Simulation summary

Calculations on tetragonal Ca4BiO4 (I4/mmm) with rev-vdW-DF2 yield a conventional cell volume of 290.3 Å³ and a number of formula units Z of 2. With r²SCAN+rVV10, we obtain for CsGaSe3 (R-3) a conventional cell volume (hexagonal axes, Z = 18) of 2986 Å³. With r²SCAN, we obtain for tetragonal SrCu12 (I4/mmm) a conventional cell volume of 348.9 Å³ and a number of atoms in the cell of 26. Calculations on cubic Nb4N (Pm-3m) with GGA-PBEsol yield a conventional cell volume of 76.92 Å³ and a number of atoms in the cell of 5. With MS0, we obtain for orthorhombic MgHgTeSe (Pmm2) a conventional cell volume of 123.2 Å³ and a number of atoms in the cell of 4. With PET-MAD-S 1.6 (machine-learned potential), we obtain for monoclinic LaYTl2Te3S (Pm) a conventional cell volume of 280.7 Å³ and a number of atoms in the cell of 8. With PET-OMat-S (machine-learned potential), we obtain for tetragonal CrAg3Te4 (P-42m) a conventional cell volume of 230.5 Å³, a number of atoms in the cell of 8 and a volume per atom of 28.81 Å³. Calculations on delta-AuSn with GGA-PBEsol yield a conventional cell volume of 90.19 Å³, a number of atoms in the cell of 4 and a volume per atom of 22.55 Å³.